{"formula": "MoC-gated HfO₂/SiO₂ (2.5 nm/0.7 nm) dielectric stack with 2 Al on cap-plane sites", "xc": "PBEsol interface line-up with HSE06 oxide band edges", "effective work function [eV]": 3.49}